1. VMgF6 (I4/mmm): DFT-LDA (remark: another spin order may be lower) total spin moment 1.00 μB per formula unit
2. NaK2Sb (Cmcm): HSE06 hybrid DFT magnetic moment 0.00 μB per formula unit
3. Fe2P-type BaI2: DFT (PBE) magnetic moment 0.00 μB per formula unit
4. Al4Co2Mn (R-3m): r2SCAN meta-GGA total spin moment 0.00 μB per formula unit
5. rock-salt NbC (Fm-3m): r2SCAN meta-GGA total magnetic moment per formula unit 0.00 μB
6. TaNbCl2F6 (C2): r2SCAN+rVV10 magnetic moment per formula unit 0.00 μB
7. Mo2Ba5O10 (Cc): r2SCAN+U magnetic moment 0.00 μB/formula unit
8. AlBa2 (C2/m): r2SCAN+rVV10 net magnetic moment 0.69 μB/formula unit
9. AlAgMg2Ge2 (P-4m2): DFT (PBE) magnetic moment 0.00 μB/formula unit
10. AlB2-type Al2Th: r2SCAN meta-GGA M_tot per f.u. 0.00 μ_B
11. Fe3Ni6Ge3O16 (C2): r2SCAN meta-GGA M_tot per f.u. 16.00 μ_B
12. AgRhMg2 (P4/mmm): r2SCAN meta-GGA total spin moment per formula unit 0.00 μB
13. MnCoCuTe3 (P21/m): r2SCAN+rVV10 total magnetization 1.67 μB per formula unit
14. Ag3NiF6 (P21/c): r2SCAN+U magnetic moment 1.0 μB per formula unit
15. LaTiRh (P4/nmm): r2SCAN meta-GGA total magnetic moment 0.00 μB per formula unit
16. OsRe2MoZr2 (Cmcm): r2SCAN meta-GGA net moment per formula unit 0.00 μB